DFT results

According to r²SCAN+rVV10, tetragonal GaAuZn2Te4 (space group I-42m, No. 121) has a 4p orbital population per Ga atom (occupied states) of 1.9, a 5s orbital population per Te atom (occupied states) of 1.8, a Te 5s-band center vs. VBM (occupied states) of -11.61 eV, a 5p orbital population per Te atom (occupied states) of 4.7 and a Te 5p-band center vs. VBM (occupied states) of -3.01 eV.
According to HSE06, the (010) facet of triclinic RbNTeO3F4 (space group P-1, No. 2) (F-terminated, with F and O beneath, from the bulk band edges) has a surface electron affinity (EA) of 3.08 eV.
According to r2SCAN, hexagonal PdLa2P2 (space group P63/mmc, No. 194) has a ρλ product along the least favorable axis of 170 ×10⁻¹⁶ Ω m².
According to MS2, cubic CaNaSb (space group F-43m, No. 216) has a hole effective mass mh* harmonically averaged over directions of 1.740 m₀ and a median energy of optical transitions of 3.855 eV.